Q: What does r2SCAN meta-GGA give for tetragonal scandium aluminum nitride (ScAlN<sub>2</sub>) (space group P4/nmm, No. 129)?
A: The lattice constant a is 3.081 Å, the lattice constant c is 8.441 Å, the density is 4.143 g/cm³ and the mean distance to the nearest neighbour is 2.007 Å.